Calculated properties

When VCrMgO4 in Imma, no. 74 is calculated with DFT-HSE06, the largest unsigned sphere-projected magnetic moment among chromium sites is 2.47 μB and the largest unsigned sphere-projected magnetic moment among vanadium sites is 1.53 μB. When a missing Al atom in Al5As3S3 in Pmm2, no. 25 (site 1a at 0 0 0, in the growth that favours it most) is calculated with r2SCAN with HSE06 band edges (remark: further charges may be stable), the defect formation energy at the valence band maximum (q = +1) is 2.34 eV, the defect formation energy at the valence band maximum (q = -2) is 4.94 eV and the defect formation energy at the valence band maximum (q = -3) is 6.72 eV. When Ag7SeS2F2 in Imm2, no. 44 is calculated with DFT-r2SCAN, the Ag 4d partial density of states at the Fermi level per eV per Ag atom is 0.16, the Se 4p partial density of states at the Fermi level per eV per Se atom is 0.49, the S 3p partial density of states at the Fermi level per eV per S atom is 0.61 and the F 2p partial density of states at the Fermi level per eV per F atom is 0.074. When TiCr2Te2Se2 in P21/m, no. 11 (2 + 2 superlattice) is calculated with DFT-r2SCAN, the mean atomic volume is 22.8 A^3/atom. We ran DFT-r2SCAN on the (100) GaCd2AgS4 surface in I-42m, no. 121 (5.7 Å film) and found that its surface ionisation energy is 6.35 eV. When Ga11MnBi12O48 in Cmmm, no. 65 is calculated with DFT-HSE06, the maximum local magnetic moment is 3.37 μB and the magnetic polarization J is 0.06 T. When Sr8Sb4OF2 in I4/mmm, no. 139 is calculated with DD-RSH-CAM with spin-orbit coupling, the calculated bandgap difference (lowest direct − fundamental, DD-RSH-CAM) is 0.00 eV. When LiCa2PaS5 in Cmc21 is calculated with r2SCAN+rVV10, the energy above the ground-state hull is 83 meV per atom, the E_coh is 5.13 eV/atom, the calculated density is 3.59 g/cc and the ΔEf with SOC is -1.990 eV/atom. When CrMo in Imma, no. 74 is calculated with DFT-r2SCAN, the mean Bader basin volume V_Bader of Mo is 16.3 Å^3 and the mean Bader basin volume V_Bader of Cr is 11.9 Å^3. When RhLa4Si3 in Pmm2, no. 25 is calculated with DFT-r2SCAN, the magnetic polarization J is 0.062 T and the spin polarization at EF is 6 %. When UCdPbO6 in P312, no. 149 is calculated with DFT-r2SCAN, the shear modulus μ is 58 GPa and the Young's modulus E is 154 GPa. When Ti (0001) on a ZnTiO3 (10−14) substrate is calculated with r2SCAN+rVV10 (remark: this method failed its lab check), the ideal work of separation is 3.55 J/m², the min(W_sep, 2γ_metal) is 3.55 J/m² and the contact angle is 62 degrees. We ran DFT-PBEsol on a (110) film of SnAu (about 15 Å thick, with Pd for the outermost Au) and found that its WF is 4.27 eV. We ran r2SCAN+rVV10 with HSE06 band edges on MoN (10-10) on hexagonal CuAlO2 (10-10) (remark: this method failed a lab check: a barrier's change between two metals on one substrate) and found that its Ec − EF at the interface is 0.95 eV and its EF − Ev at the interface is 2.56 eV. We ran phonons at Γ and the response to a field (r2SCAN) on SnZrO3 in R3m, no. 160 (temperature: 900, bands: hse06, carriers: holes, doping: 19) and found that its static dielectric constant used in AMSET is 22.7 and its effective polar phonon frequency in energy units is 71 meV. We ran DFT-r2SCAN on Ga3Ni4Zr in R-3m, no. 166 and found that its volume-normalised absorption cross-section of a small spherical particle in water over 400–700 nm is 21 μm²/μm³ and its volume-normalised absorption cross-section of a small spherical particle in water over 700–1350 nm is 6.4 μm²/μm³. When Cu4La3Ge2 in C2/m, no. 12 is calculated with DFT-r2SCAN, the mean Bader basin volume V_Bader of La is 22.5 Å^3, the mean Bader basin volume V_Bader of Cu is 19.1 Å^3 and the mean Bader basin volume V_Bader of Ge is 25.5 Å^3. We ran r2SCAN and r2SCAN+rVV10 on ZnBr2 in I41/acd, no. 142 and found that its ε∞ is 3.43, its ionic contribution to the dielectric constant is 1.68, its refractive index is 1.85, its Δn is 0.019, its electronic zero-frequency reflectivity R(0) is 0.089 and its electronic dipole polarizability is 9.16 Å³ per formula unit. In experiments on it, the refractive index is 1.818 (at 589 nm). When In2GeSe in I-42d is calculated with G₀W₀@HSE06 with spin-orbit coupling, the E_inv (G0W0, negative for inverted bands) is 0.49 eV, the G0W0 class margin is 0.49 eV and the lasting inversion energy from one-shot GW is 0.49 eV. When holes in CrYO4F in C2/m, no. 12 is calculated with r2SCAN + SOC (remark: The holes are so heavy that they may hop rather than move in bands, which the calculation assumes), the thermoelectric power (TEP) at 600 K with doping of 1e+18 per cubic centimetre is 808 μV K⁻¹, the thermoelectric power (TEP) at 600 K with doping of 1e+19 per cubic centimetre is 610 μV K⁻¹, the thermoelectric power (TEP) at 600 K with doping of 1e+20 per cubic centimetre is 411 μV K⁻¹ and the thermoelectric power (TEP) at 600 K with doping of 1e+21 per cubic centimetre is 208 μV K⁻¹. When Zn2Cu2ZrSr in P-3m1, no. 164 (on the lattice of SrZrPt2Zn2) is calculated with DFT-HSE06, the density of states N(E) averaged over approximately EF ± 0.2 eV is 0.574 states/eV per atom. We ran DFT-r2SCAN on ZrPd5Sb in P4/mmm and found that its volume-normalised absorption cross-section of a small spherical particle in water over 400–700 nm is 12 μm²/μm³ and its volume-normalised absorption cross-section of a small spherical particle in water over 700–1350 nm is 3.2 μm²/μm³. We ran DFT-r2SCAN on a neutral Ti-on-Zn antisite in B2 TiZn in Pm-3m (32-atom cell) (remark: doubtful: the moment doesn't fit the electron count, so bands are partly filled on this k-mesh) and found that its cell spin magnetic moment is 2.673 μB and its largest local magnetic moment (spin contribution) is 1.257 μB. When a film of SiC (110) [F-43m] on Ga2Te5 (100) is calculated with r2SCAN+rVV10 with HSE06 band edges, the valence band offset (SiC relative to Ga2Te5) is -0.90 eV and the conduction band offset (SiC relative to Ga2Te5) is -0.17 eV. We ran DFT-r2SCAN on PtZr3 in Pm-3n, no. 223 and found that its density of states at the Fermi level is 1.21 per eV per atom. When Ca2AcPBr4 in P3m1 is calculated with DFT-r2SCAN, the mean atomic volume is 34.0 A^3/atom. We ran DFT-r2SCAN on Y3PdPt2InSn2 in Amm2 and found that its electric field gradient (EFG) Vzz at palladium nuclei is 6.18 ×10²¹ V/m², its electric field gradient asymmetry η at the palladium nucleus is 0.41, its unsigned quadrupole coupling constant (QCC) of Pd is 98.7 MHz, its highest Pd NQR frequency is 28.7 MHz, its electric field gradient (EFG) Vzz at indium nuclei is -6.29 ×10²¹ V/m² and its electric field gradient asymmetry η at the indium nucleus is 0.18. We ran DFT-r2SCAN on K3IrO5 in P3121 and found that its Ir–O nearest-neighbor distance is 1.80 angstrom and its K–O nearest-neighbor distance is 2.60 angstrom. We ran DFT-r2SCAN on the Cl-Ga pair (Cl_{O}–Ga_{Zr}) in monoclinic ZrO2 and found that its transition level ε(0/2−) measured from the VBM is 4.20 eV. When V on In's site in HgInAsSe in R3m (in the growth that favours it most) is calculated with r2SCAN+rVV10 with HSE06 band edges, the formation energy ΔEf with the Fermi level at the center of the bandgap is 1.42 eV. When In on Sn's site in α-SnS in Pnma is calculated with r2SCAN+rVV10 with HSE06 band edges, the transition level ε(1+/0) measured from the VBM is 0.14 eV, the transition level ε(1+/0) measured down from the CBM is 1.04 eV, the transition level ε(0/1−) measured from the VBM is 0.32 eV and the transition level ε(0/1−) measured down from the CBM is 0.86 eV. When GaZnCe in P63/mmc, no. 194 is calculated with DFT-r2SCAN, the worst-axis ρ0λ is 125 ×10⁻¹⁶ Ω m².